r2SCAN gives AgRuTaO5 (space group No. 14) a cell volume (32 atoms) of 376.6 Å³.
r²SCAN+U predicts that Ru2VO4F2 (space group No. 31) has a cell volume (Z = 4) of 395.3 Å³ and a volume per atom of 10.98 Å³.